LiFe(CO3)(SO4) [P21] by HSE06 → calculated smallest direct gap 3.33 eV
Cs₃Tb₂Br₉ [R-3c], temperature: 300 K by r²SCAN+rVV10 → κph ∥ a 0.27 W/(m K), lattice thermal conductivity along [010] 0.27 W/(m K), lattice thermal conductivity along the c axis 0.32 W/(m K)
Rb₂ZnGeS₄ [I-42m] by rSCAN → direction-averaged hole mass mh (harmonic mean) 0.857 m₀
Cu₂ZnSiS₄ (CZSiS) [Pc], interstitial H (Hᵢ) by r²SCAN with HSE06 band edges → zero-phonon line for hole capture in charge state 0 1.53 eV, lattice reorganization energy λ (h⁺ capture, initial q = 0) 1.02 eV
La2YBi2 [P4/mbm] by r²SCAN+rVV10 → largest magnetic moment from the spin density integrated over an atomic sphere 0.21 μB
BaAl₂(110) [Fd-3m], terminated by a half-occupied layer of Al over BaAl by r2SCAN → E_vac − EF 3.18 eV
ordered Cd₀.₂Zn₀.₈S₀.₈Se₀.₂ [I-4m2] by r2SCAN → V/N 21.3 Å^3/atom
La₃Pd₂ZnIn₃(10-10) [P-62m], terminated by a half-occupied layer of LaZnIn over In by r2SCAN → E_vac − EF 3.55 eV
La₂Mo₂O₉ (lanthanum dimolybdate) [P1] by r2SCAN → elastic stiffness C24 1.5 GPa, elastic stiffness C25 -5.3 GPa, elastic stiffness C26 -0.3 GPa, elastic stiffness C34 9.5 GPa, elastic stiffness C35 -3.4 GPa, elastic stiffness C36 -1.2 GPa
MgGaAlTe₂Se₂ [P1], temperature: 600 K by r²SCAN+rVV10 → cubic-to-harmonic force ratio in percent at classical thermal displacements 26, 4ph percentage of the scattering rate of heat-carrying modes 15, percentage contribution of tunneling to thermal conductivity 3
MnC₄H₄O₄·4H₂O [P-1] by r²SCAN+U+rVV10 → average spin moment per Mn atom including induced moments 5 μB
KGd2NbO6 [C2/m] by HSE06 → calculated bandgap 5.28 eV
skutterudite EuOs₄Sb₁₂ by r²SCAN+D4 → formation energy -0.22 eV atom⁻¹
amorphous GeSbTeSe (atomic ratio Ge:Sb:Te:Se = 8:27:8:57) by r²SCAN+rVV10 (remark: a learned potential made the glass) → harmonic specific heat at 100 K 0.199 J/(g K), harmonic specific heat at 150 K 0.230 J/(g K), harmonic specific heat at 200 K 0.244 J/(g K), harmonic specific heat at 250 K 0.251 J/(g K), harmonic specific heat at room temperature 0.255 J/(g K), harmonic specific heat at 400 K 0.260 J/(g K)
LiBaEuO3 [Cmcm] by r2SCAN → electron DOS effective mass 7.5 m₀, conduction band effective density of states Nc at room temperature 5.1e+20 cm⁻³, E(next same-spin CB) − E(lowest CB) 0.00 eV, energy offset to the CBM of the other spin channel 2.33 eV, effective mass of a hole (m*h) 2.1 m₀, density-of-states mass md* for holes 3.7 m₀
W2SeS2Te [Cm], +1% uniaxial strain along [001], other dimensions held by r²SCAN+rVV10 → energy relative to the unstrained structure 1.285 meV atom⁻¹, uniaxial stress (tension positive) 1.974 GPa